compound	space group	theory	result
Na2Po	Fm-3m	r2SCAN+SOC	valence-band spin-orbit splitting Δ$_{SO}$ 2.34 eV; magnitude of the valence-band spin splitting 0.00 meV; valence-band linear Rashba/Dresselhaus spin-splitting coefficient 0.00 eV Å; conduction-band spin splitting 0.00 meV; spin-splitting coefficient α$_{CB}$ 0.00 eV Å
half-Heusler HfCoBi	-	r2SCAN+SOC	valence-band spin-orbit splitting Δ$_{SO}$ 0.076 eV; magnitude of the valence-band spin splitting 7 meV; conduction-band spin splitting 20 meV; spin-splitting coefficient α$_{CB}$ 0.25 eV Å
chalcopyrite ZnGeAs2	I-42d	r2SCAN+SOC	valence-band spin-orbit splitting Δ$_{SO}$ 0.30 eV; magnitude of the valence-band spin splitting 1 meV; valence-band linear Rashba/Dresselhaus spin-splitting coefficient 0.18 eV Å; conduction-band spin splitting 0.00 meV
ordered Ga$_{0.5}$Al$_{0.5}$Sb	R3m, #160	r2SCAN+SOC	valence-band spin-orbit splitting Δ$_{SO}$ 0.68 eV; magnitude of the valence-band spin splitting 0.00 meV; conduction-band spin splitting 7 meV; spin-splitting coefficient α$_{CB}$ 0.80 eV Å